Simulation summary

Task: estimate the DFT-PBE result for CHfNTa [R3m].
Answer: unit cell volume (hexagonal axes, Z = 3) 138.7 Å³

Q: What does DFT-r2SCAN give for GdPt2 [Pnma]?
A: The conventional cell volume is 239.8 Å³ and the number of formula units Z is 4.

Task: estimate the PBEsol+D3(BJ) result for SnMgO2 [P21/m].
Answer: unit cell volume 122.5 Å³, number of atoms in the cell 8 and volume per atom 15.31 Å³

Q: What does DFT-r2SCAN give for Cu4LaY [Immm]?
A: The cell volume V (12 atoms) is 232.6 Å³ and the volume per atom is 19.38 Å³.